crystal	space group	method	S$_{vib}$ at 50 K [J/(mol K)]	S$_{vib}$ at 100 K [J/(mol K)]	S$_{vib}$ at 200 K [J/(mol K)]	S$_{vib}$ at 298 K [J/(mol K)]	S$_{vib}$ at 600 K [J/(mol K)]	S$_{vib}$ at 1000 K [J/(mol K)]	measured
Ba$_2$S$_4$Sn	#14	r2SCAN+rVV10	42.0	104.3	197.4	260.4	378.0	466.2	-
As$_2$LaP$_3$	#11	DFT (r2SCAN)	24.6	66.6	136.8	187.8	286.8	361.8	-
Zr2TiNi4Sb4	I-42m	DFT (r2SCAN)	25	101	243	342	527	666	-
CuIn$_2$PSe$_2$	#119	r2SCAN+rVV10	37.2	90.0	170.4	224.4	325.8	401.4	-
Ag$_2$Ga$_2$S$_3$Te	#5	DFT (r2SCAN)	56.0	124.0	228.0	299.2	432.8	533.6	-
O$_8$RuSr$_4$Ti	#65	DFT (r2SCAN)	22	88	223	329	547	720	-
C$_2$Co$_3$O$_{10}$Se$_2$	#12	r2SCAN+U	24	87	216	323	559	756	-
Ca2Ta2O7	C2/m	DFT (r2SCAN)	21	66	158	235	399	532	-
Cd$_2$GeP$_4$Sn	#82	DFT (r2SCAN)	34.4	89.6	182.4	250.4	382.4	482.4	-
As$_4$Ba$_4$Si	#218	r2SCAN+rVV10	63.9	162.0	294.3	378.0	531.9	645.3	-
GaIn$_3$Sb$_4$	#215	r2SCAN+rVV10	63.2	145.6	263.2	338.4	475.2	576.8	-
Mg$_3$SnTe$_4$	#13	r2SCAN+rVV10	55.2	144.0	264.8	340.8	477.6	579.2	-
TcH3C2O2Cl2	P-1	r2SCAN+rVV10	21	56	120	171	283	385	-
FeNiSb$_2$Zr$_2$	#122	DFT (r2SCAN)	11.4	51.6	128.4	182.4	283.2	358.8	-
Li2ZnGeSe4	Pc	DFT (r2SCAN)	36.8	96.0	194.4	264.0	396.8	497.6	-
cubic zinc telluride (ZnTe)	-	r2SCAN+rVV10	13.2	33.2	62.4	81.2	115.4	140.6	standard entropy = 77.8 J/(mol K) (zincblende, 298 K)